Computed values

1. BaLaMnO4 [I4mm]: optB88-vdW DOS near EF (about ±0.2 eV) 0.168 states/eV per atom, DOS spin polarization near EF 78.62 %, maximum spin magnetic moment on a single atom 3.553 μ_B
2. Sc3HfTi2N6 [C2/m]: r²SCAN bulk modulus B 248 GPa
3. Cs4RbF5 [I4/m]: r²SCAN EFG Vzz (Cs) 2.60 ×10²¹ V/m², asymmetry parameter η of the Cs EFG tensor 0.34, size of the Cs NMR quadrupolar coupling CQ 0.216 MHz, maximum cesium nuclear quadrupole resonance (NQR) frequency 0.046 MHz, EFG Vzz (Rb) 2.49 ×10²¹ V/m², asymmetry parameter η of the Rb EFG tensor 0.00
4. AgIn0.5Sc0.5O2 [R-3m], substitutionally disordered alloy: r²SCAN V/N 14.3 Å³ per atom